Simulation summary

crystal & space group & theory & remark & result \\
\hline
ZnMoN2 & P63mc, No. 186 & PET-OMAD-S (machine-learned potential) & - & unit cell volume (8 atoms) 83.02 Å³; volume per atom 10.38 Å³ \\
Hf2ZnB2 & P-6m2, No. 187 & DFT (r2SCAN) & - & unit cell volume 68.90 Å³; number of formula units Z 1; volume per atom 13.78 Å³ \\
TaPt & Cmcm, No. 63 & DFT (LDA) & - & unit cell volume 127.6 Å³; number of formula units Z 4 \\
PbGa2Te4 & Cccm, No. 66 & DFT (r2SCAN) & - & unit cell volume (28 atoms) 917.5 Å³ \\
PbBiO2Cl & Cmcm, No. 63 & DFT (r2SCAN) & - & unit cell volume 394.8 Å³; number of atoms in the cell 20 \\
C2N2 & Pbca & PET-OMat-S+D3(BJ) (machine-learned potential) & - & unit cell volume 286.1 Å³; number of atoms in the cell 16 \\
HfTaNi4Si4 & Cmmm & hybrid DFT (HSE06) & - & unit cell volume (20 atoms) 259.2 Å³; volume per atom 12.96 Å³ \\
PbTiO2S & Pmm2, No. 25 & LAK & doubtful: it relaxed to a cell whose proportions differ from the given one's by over 8% & unit cell volume 88.55 Å³; number of atoms in the cell 5 \\
fergusonite LaNbO4 & C2/c & hybrid DFT (HSE06) & - & unit cell volume (Z = 4) 334.6 Å³ \\
Ti3Si2 & P4/mbm, No. 127 & DFT (r2SCAN) & - & unit cell volume (10 atoms) 151.5 Å³ \\
Ga6ScInN8 & R-3m & SevenNet-0+D3(BJ) (machine-learned potential) & - & unit cell volume (hexagonal axes) 486.7 Å³; number of formula units Z 3 \\
Hf2PdAg & Fm-3m, No. 225 & hybrid DFT (HSE06) & - & unit cell volume 304.7 Å³; number of formula units Z 4 \\
Sc3InO6 & R3, No. 146 & MACE-MPA-0 (machine-learned potential) & - & unit cell volume (hexagonal axes, 30 atoms) 369.3 Å³ \\
Y3Ag4Ga4 & Immm, No. 71 & DFT (r2SCAN) & - & unit cell volume (22 atoms) 446.2 Å³; volume per atom 20.28 Å³ \\
ordered Sr0.5Ca0.5Au & Pmma, No. 51 & DFT (r2SCAN) & - & unit cell volume (8 atoms) 219.2 Å³; volume per atom 27.40 Å³ \\
Ti2CN & R-3m, No. 166 & GFN1-xTB (tight binding) & - & unit cell volume (hexagonal axes) 114.1 Å³; number of formula units Z 3 \\